DFT results

Within r2SCAN, Zr2TaIn [#123] is found to have a plasma frequency of 4.14 eV, a rms Fermi velocity of 3.94 ×10⁵ m/s, a resistivity times mean free path of 11.8 ×10⁻¹⁶ Ω m², a lowest plasma frequency of 2.57 eV, a highest plasma frequency of 4.74 eV and a resistivity times mean free path along best axis of 9.27 ×10⁻¹⁶ Ω m².
K3Tl3MnBr8 [#166] was studied in r2SCAN+U+rVV10, where its band centre from the valence band top (filled shells, Mn 3d) equals -3.14 eV, its electrons per atom (filled shells, Br 4p) equals 5.6 and its band centre from the valence band top (filled shells, Br 4p) equals -1.58 eV.
Ti5RuPd4 [#123] was studied in r2SCAN, where its electrons per atom (filled shells, Ti 3d) equals 2.8, its band centre from the Fermi level (filled shells, Ti 3d) equals -2.17 eV, its electrons per atom (filled shells, Ru 4d) equals 7.4, its band centre from the Fermi level (filled shells, Ru 4d) equals -3.33 eV, its electrons per atom (filled shells, Pd 4d) equals 9.2 and its band centre from the Fermi level (filled shells, Pd 4d) equals -3.92 eV.
AgCuHgSnTe4 [#82] was studied in r2SCAN+rVV10, where its vibrational free energy (50 K) equals 17 meV/atom, its vibrational free energy (100 K) equals 8 meV/atom, its vibrational free energy (200 K) equals -24 meV/atom, its vibrational free energy (298 K) equals -67 meV/atom, its vibrational free energy (600 K) equals -245 meV/atom and its vibrational free energy (1000 K) equals -541 meV/atom.
Within r2SCAN, LaCu3P2 [#12] is found to have an interband ε2 (0.5 eV) of 19, an interband ε2 (0.75 eV) of 20, an interband ε2 (1 eV) of 22, an interband ε2 (1.25 eV) of 18, an interband ε2 (1.5 eV) of 15 and an interband ε2 (2 eV) of 17.
La2HfO5 [#15] (T = 300 K) was studied in r2SCAN, where its median free path (heat carriers) equals 20 nm, its median speed (heat carriers) equals 2.7 km/s and its median lifetime (heat carriers) equals 6.5 ps.
Within r2SCAN+D4, La3N2 [#164] is found to have a volume of 23 Å³/atom.
Within HSE06, Si9C9F [P-3m1] is found to have a calculated least direct gap of 4.22 eV.
Li3Nb3MoRu4Ge4 [#160] was studied in HSE06, where its formation energy equals -0.5 eV/atom.
Ca3As2P [P-62m] was studied in r2SCAN+rVV10 shifted to the HSE06 gap, where its calculated onset above band gap equals 1.38 eV, its onset of direct absorption at 10 per μm equals 2.31 eV and its efficiency of an ideal solar cell 0.5 μm thick by direct absorption equals 3.2 %.
Within GW (G0W0 from HSE06), Mg3Al3Si2TaO14 [#150] is found to have a calculated smallest direct gap of 7.670 eV.
Within HSEsol, Na2ZrSeO6 [#148] is found to have a calculated smallest direct gap of 3.493 eV.
W in place of Ti at the interface of C54-TiSi2(311) on Si(111) (1.3×10¹⁴ per cm²) was studied in r2SCAN (remark: a nearly equal site gives another shift; the contact is strongly strained; an idealized interface; this method failed its lab check), where its energy relative to the main interface site (as an interstitial, in the interior of Si) equals 3.92 eV, its energy relative to the main interface site (in place of Ti, in the first atomic layer of C54-TiSi2) equals 0.09 eV, its energy relative to the main interface site (in place of Ti, in the second atomic layer of C54-TiSi2) equals 0.00 eV and its energy relative to the main interface site (in place of Ti, in the interior of C54-TiSi2) equals -0.15 eV.
Within HSE06+BSE, H3SBr [#160] (uniaxial strain ε = -3% along [1-100]) is found to have a binding energy of the lowest direct exciton of 0.827 eV, an energy of the lowest bright exciton of 4.974 eV and a refractive index at 589 nm with excitons of 2.188.
Within r2SCAN, η-Mn3N2 (T = 600 K) (remark: metallic, and in good metals electrons carry most of the heat; by PBEsol, their part is 12 W/(m K) at 300 K; the lattice part leaves out scattering by electrons, so may be too high) is found to have a lattice thermal conductivity of 8.8 W/(m K), an isotopically pure lattice thermal conductivity of 8.8 W/(m K), a lattice thermal conductivity in 100 nm grains of 7.2 W/(m K), a lattice thermal diffusivity of 2.4 mm²/s, an isochoric heat capacity of 3.70 MJ/(m³ K) and a heat capacity weighted anharmonic linewidth percent of frequency of 2.8.
RbTl2ZnCl5 [#140] was studied in r2SCAN+rVV10, where its electron density of states mass equals 0.74 m_e, its effective density of conduction states at 300 K equals 1.6e+19 per cm³, its distance to the next conduction band equals 0.16 eV, its hole mass equals 1.1 m_e, its hole density of states mass equals 3.4 m_e and its effective density of valence states at 300 K equals 1.6e+20 per cm³.
Within r2SCAN+rVV10, Cs2CoTiS4 [#70] is found to have an electrons per atom (filled shells, Cs 5p) of 6.0, a band centre from the valence band top (filled shells, Cs 5p) of -7.66 eV, an electrons per atom (filled shells, Co 3d) of 7.4, a band centre from the valence band top (filled shells, Co 3d) of -2.42 eV, an electrons per atom (filled shells, Ti 3d) of 2.8 and an electrons per atom (filled shells, S 3p) of 4.9.
The (100) surface plane of Co2Ni [#63] (top layer Ni, then Co and, on the other side, top layer Co, then Co) was studied in r2SCAN, where its mean surface energy equals 2.70 J/m² and its mean tensile surface stress averaged over directions equals 1.7 N/m.
Within HSE06, substitutional In on the Ti site in TiO2 glass (avg. over sites) (remark: this method missed its lab check; a learned potential made the glass; only 1 of 6 sites gave a value) is found to have a vertical level above valence band (charge -3 to -2) of 1.73 eV and a vertical level below conduction band (charge -3 to -2) of 2.46 eV.
Within PBEsol+DMFT, HfTi2Se6 [#12] ((001) biaxial strain, ε = -0.8%) is found to have a largest lasting moment of a d shell in the paramagnet of 0.000 μB, a largest instantaneous moment of a d shell of 1.474 μB and a mass enhancement of the quasiparticles of 1.113.
SrY(BO3)2 [#15] was studied in r2SCAN, where its calculated whole band gap of the insulating spin equals 5.93 eV.
Within r2SCAN, SrAl3Ge [#107] is found to have a colour CIELAB (L*) of 81, a colour CIELAB (a*) of -3, a colour CIELAB (b*) of 3 and a colour CIELAB (C*) of 4.
Within r2SCAN+rVV10, Cd4Se3S [#31] is found to have a rms displacement at 298 K (Cd, a) of 0.145 Å, a rms displacement at 298 K (Cd, b) of 0.148 Å, a rms displacement at 298 K (Cd, c) of 0.152 Å, a rms displacement at 298 K (Se, a) of 0.129 Å, a rms displacement at 298 K (Se, b) of 0.131 Å and a rms displacement at 298 K (Se, c) of 0.134 Å.
Holes in ZnSc2S4 thiospinel was studied in HSE06 + SOC, where its Seebeck coefficient at 900 K (doping 1e+18 per cm³) equals 702 μV/K, its Seebeck coefficient at 900 K (doping 1e+19 per cm³) equals 504 μV/K, its Seebeck coefficient at 900 K (doping 1e+20 per cm³) equals 310 μV/K and its Seebeck coefficient at 900 K (doping 1e+21 per cm³) equals 136 μV/K.
Within r2SCAN, Sr2Pt4SnGe3 [#115] is found to have a field gradient Vzz (Sr) of 1.84 ×10²¹ V/m², a field gradient's asymmetry (Sr) of 0.26, a quadrupole coupling size (Sr) of 13.6 MHz, a highest NQR line (Sr) of 2.25 MHz, a field gradient Vzz (Sn) of -14.9 ×10²¹ V/m² and a field gradient's asymmetry (Sn) of 0.00.
Within full matrix elements in PBEsol, on HSE06's bands, Y2O2Se [#164] is found to have an electron mobility from full matrix elements of 51 cm²/(V s) and a hole mobility from full matrix elements of 32 cm²/(V s).
Within r2SCAN, Na2TaH6 [#189] is found to have a formation energy of -0.2 eV/atom.
InTeI [#14] was studied in r2SCAN+rVV10, where its band centre from the valence band top (filled shells, Te 5p) equals -1.93 eV, its electrons per atom (filled shells, I 5p) equals 5.3 and its band centre from the valence band top (filled shells, I 5p) equals -1.41 eV.
Within strained cells' stresses (r2SCAN), sulvanite-type Cu3TaS4 is found to have a longitudinal modulus, as AMSET was given it of 78 GPa.
Within HSE06, a Sn monovacancy in Mg2SnSiAs4 [#82] (remark: further charges may be stable) is found to have a transition level above valence band (+2/+1) of 0.60 eV, a transition level below conduction band (+2/+1) of 1.29 eV, a transition level above valence band (+1/0) of 0.73 eV, a transition level below conduction band (+1/0) of 1.16 eV, a transition level above valence band (0/-3) of 1.63 eV and a transition level below conduction band (0/-3) of 0.26 eV.
Within r2SCAN, V4W3Mo [Pmmm] is found to have a plasma frequency of 7.10 eV, a rms Fermi velocity of 5.80 ×10⁵ m/s, a resistivity times mean free path of 6.55 ×10⁻¹⁶ Ω m², a lowest plasma frequency of 6.43 eV, a highest plasma frequency of 7.63 eV and a resistivity times mean free path along best axis of 5.63 ×10⁻¹⁶ Ω m².
Co6Zn3SiGe2 [Cmmm] was studied in PBEsol+DMFT, where its largest lasting moment of a d shell in the paramagnet equals 0.180 μB, its largest instantaneous moment of a d shell equals 1.332 μB and its mass enhancement of the quasiparticles equals 1.451.